DFT results

r²SCAN gives Sc2Mo (P4/nmm) a mass density of 4.82 g/cm^3, a signed distance to the hull of all other phases (positive above) of 45 meV atom⁻¹, an E_coh of 4.52 eV/atom and a DOS(EF) of 0.76 per eV per atom. PBEsol predicts that Li8Sn (I4/mmm) has a mass density of 1.689 g/cm^3, an average nearest-neighbor distance of 2.763 angstrom, an a of 8.641 angstrom, a c of 4.589 angstrom and an average distance from the Sn site to its 12 nearest neighbors of 2.928 angstrom. When CaTiO3 (Pnma) is measured, the density is 4 g/cm³. r²SCAN predicts that calcium titanate (R3c) has a mass density of 3.99 g/cm^3, a signed distance to the hull of all other phases (positive above) of 10 meV atom⁻¹ and an E_coh of 6.49 eV/atom. r²SCAN gives La2Ir3ZnSn4 (P-4m2) a mass density of 10.4 g/cm^3.